| formula | symmetry | theory | result |
|---|---|---|---|
| Y4Al2O | I4/mmm | HSE12 | volume of the unit cell 337.2 Å³; number of atoms in the cell 14 |
| IrPd$_3$Ca$_6$Sr$_4$ | P1, No. 1 | GGA-PBEsol | unit cell volume (14 atoms) 424.1 Å³; volume per atom 30.29 Å³ |
| Zn$_2$AgCu$_3$Si$_2$Te$_8$ | C2, No. 5 | r²SCAN | unit cell volume 876.5 Å³; number of formula units Z 2 |
| Ge-IV | - | GGA-PBEsol | conventional cell volume (16 atoms) 334.1 Å³ |
| Cu$_5$LiI$_6$ | P3m1, No. 156 | r2SCAN+rVV10 | unit cell volume 322.6 Å³; number of atoms in the cell 12 |
| Ga$_5$AlTi$_9$ | Cm, No. 8 | PET-OMat-S (machine-learned potential) | unit cell volume 489.1 Å³; number of atoms in the cell 30; volume per atom 16.30 Å³ |
| HgZn$_3$Se$_4$ | P$\bar{4}$3m, No. 215 | BEEF-vdW | cell volume V (8 atoms) 206.9 Å³ |
| Ga4Al3 | P63/m | r²SCAN | unit cell volume 261.0 Å³; number of formula units Z 2 |
| Pt$_5$Mn | Cmmm, No. 65 | GGA-PBEsol | volume of the conventional unit cell (Z = 2) 176.4 Å³ |
| Ag$_2$BaSb$_2$ | I4/mmm, No. 139 | MACE-MPA-0 (machine-learned potential) | volume of the conventional unit cell (Z = 2) 281.1 Å³ |
| Al$_4$Ni$_3$ | R$\bar{3}$m, No. 166 | MEAM (force field) | volume of the conventional unit cell (hexagonal axes) 284.9 Å³; number of atoms in the cell 21; volume per atom 13.57 Å³ |
| ZnCuO$_2$ | P4mm, No. 99 | r2SCAN+rVV10 | unit cell volume 45.63 Å³; number of atoms in the cell 4 |
| AlInSb$_2$ | R$\bar{3}$m, No. 166 | r²SCAN | conventional cell volume (hexagonal axes) 310.5 Å³; number of formula units Z 3 |
| AsSCl | P3m1 | PET-MAD-S 1.6+D3(BJ) (machine-learned potential) | cell volume V (Z = 1) 66.88 Å³ |
| AlGa$_2$P$_2$N | P3m1, No. 156 | GGA-PBE | unit cell volume 103.8 Å³; number of formula units Z 1 |
| K2MgCl4 | I4/mmm | GGA-PBE | conventional cell volume (14 atoms) 393.8 Å³ |
| Nb$_3$Hf$_4$ | I4/mmm, No. 139 | PET-OMat-S (machine-learned potential) | unit cell volume (Z = 2) 286.9 Å³; volume per atom 20.50 Å³ |
| Li2UNp2S6 | C2/m | r²SCAN | unit cell volume 521.0 Å³; number of atoms in the cell 22 |
| Sn$_5$Si$_7$ | Cm, No. 8 | PET-OMat-S (machine-learned potential) | cell volume 631.3 Å³; number of formula units Z 2 |
| AlZn$_7$Cu$_{16}$BiSi$_7$Te$_{32}$ | Cm, No. 8 | HSEsol | unit cell volume 3387 Å³; number of atoms in the cell 128 |
| Tb2SiO5 | P21/c | r²SCAN | cell volume V (Z = 4) 403.2 Å³ |
| Mg2CuScS4 | Fmm2 | GGA-PBEsol | cell volume V (32 atoms) 686.0 Å³; volume per atom 21.44 Å³ |
| zinc-blende SiGe | F$\bar{4}$3m, No. 216 | vdW-DF2 | unit cell volume 191.9 Å³; number of formula units Z 4 |
| EuNi4Cu | P6/mmm | r²SCAN | unit cell volume (12 atoms) 166.9 Å³ |
| monoclinic ZrO$_2$ | P2$_1$/c, No. 14 | LDA | unit-cell volume (Z = 4) 135.9 Å³ |
| Sc$_2$Si$_3$Ge | R$\bar{3}$m, No. 166 | OFR2 | unit cell volume (hexagonal axes, 18 atoms) 295.8 Å³ |
| Ti$_2$NaSbO$_6$ | P4mm, No. 99 | r²SCAN | unit cell volume 127.7 Å³; number of formula units Z 1 |
| Ba2Pd4SnBi3 | P-4m2 | r2SCAN+rVV10 | cell volume V (10 atoms) 255.2 Å³; volume per atom 25.52 Å³ |
| BiCoTe | Pmn2$_1$, No. 31 | r²SCAN | cell volume (Z = 2) 133.7 Å³ |
| SnGa$_8$Zn$_{12}$Cd$_3$Ag$_8$S$_{32}$ | P1, No. 1 | HSEsol | conventional cell volume 1338 Å³; number of atoms in the cell 64 |
| Cu2ZnSe2 | P-4m2 | r²SCAN | unit cell volume 94.15 Å³; number of atoms in the cell 5; volume per atom 18.83 Å³ |
| Al$_2$ZnSe$_4$ | I$\bar{4}$, No. 82 | PET-OMat-S (machine-learned potential) | unit cell volume (14 atoms) 348.1 Å³ |